Calculations on HgSnSe [Cmme] with r2SCAN+rVV10 yield a magnetic moment of 0.00 μB/formula unit.